Calculated properties

compound, space group, theory, result
rock-salt scandium mononitride, -, SevenNet-0 (machine-learned potential), conventional cell volume (Z = 4) 91.88 Å³
MnNiRuGa, F-43m, r²SCAN, unit cell volume (Z = 4) 204.2 Å³
Sr3ScInSb4, P-4m2, r²SCAN, conventional cell volume 291.7 Å³; number of formula units Z 1
Zr2S3Te, P3m1, PBE+D3(BJ), volume of the conventional unit cell 142.2 Å³; number of formula units Z 1